[PBE+U] SrCaTi2O6 (Cmmm, #65): unit cell volume = 239.0 Å³, number of formula units Z = 2, volume per atom = 11.95 Å³
[r²SCAN] La2Zn3Al5 (Ibam): unit cell volume = 803.6 Å³, number of atoms in the cell = 40
[GGA-PBE] RuCoIr2Si8 (P2/m): unit cell volume (12 atoms) = 177.8 Å³, volume per atom = 14.81 Å³
[GGA-PBE] fluorite-type lutetium dihydride (Fm-3m, #225): unit cell volume = 125.9 Å³, number of atoms in the cell = 12, volume per atom = 10.49 Å³
[optB88-vdW] ZrTi2Se6 (R-3, #148): unit cell volume (hexagonal axes, 27 atoms) = 643.3 Å³, volume per atom = 23.82 Å³
[r²SCAN] bismuth sodium titanate (P4/mmm, #123): unit cell volume = 116.1 Å³, number of formula units Z = 1
[PET-OMat-S (machine-learned potential)] Li3SrAlTe4 (P-43m, #215): unit cell volume (9 atoms) = 286.8 Å³, volume per atom = 31.87 Å³
[SevenNet-l3i5 (machine-learned potential)] TiAgAl2 (P3m1, #156): unit cell volume = 68.20 Å³, number of atoms in the cell = 4, volume per atom = 17.05 Å³
[r²SCAN] Na3BP2 (P21/c, #14): unit cell volume = 543.8 Å³, number of atoms in the cell = 24
[r2SCAN+rVV10] Ra2SrBi2 (P-3m1, #164): unit cell volume = 234.8 Å³, number of atoms in the cell = 5, volume per atom = 46.97 Å³
[r²SCAN] Ta3NbW2Ag2 (Pmm2, #25): unit cell volume = 138.5 Å³, number of atoms in the cell = 8
[Stillinger-Weber (force field)] ordered Cd0.75Zn0.25S (P-43m, #215): unit cell volume = 188.3 Å³, number of atoms in the cell = 8, volume per atom = 23.54 Å³
[r²SCAN] CoNiIr3In2 (P-1, #2): unit cell volume = 443.5 Å³, number of atoms in the cell = 28, volume per atom = 15.84 Å³
[GGA-PBEsol] NaCuHgGeS4 (C2): unit cell volume = 350.4 Å³, number of atoms in the cell = 16
[r²SCAN] Mo2GeC (P63/mmc, #194): unit cell volume = 106.2 Å³, number of atoms in the cell = 8
[HSE] Ni2Al3 (I4/mmm, #139): unit cell volume (10 atoms) = 125.1 Å³
[SevenNet-l3i5 (machine-learned potential)] Na6CO (P-6m2, #187): unit cell volume (8 atoms) = 141.9 Å³, volume per atom = 17.73 Å³
[GGA-PBE] ordered In0.75Ga0.25As (Amm2, #38): unit cell volume = 453.9 Å³, number of atoms in the cell = 16, volume per atom = 28.37 Å³
[vdW-DF2] cubic double perovskite strontium aluminum tantalate: unit cell volume (40 atoms) = 504.0 Å³, volume per atom = 12.60 Å³
[HSEsol] iridium monoboride (Pnma, #62): unit cell volume = 87.40 Å³, number of atoms in the cell = 8, volume per atom = 10.92 Å³
[GGA-PBE] Pd5Au2Tl (P4/mmm, #123): unit cell volume (Z = 1) = 134.5 Å³
[r²SCAN] La2Cu4ZnSn (P-3m1, #164): unit cell volume (Z = 1) = 161.0 Å³
[r²SCAN] Sc2InYN4 (C2/m, #12): unit cell volume = 201.2 Å³, number of atoms in the cell = 16
[GAM] Hg3STe2 (P3m1, #156): unit cell volume (Z = 2) = 428.7 Å³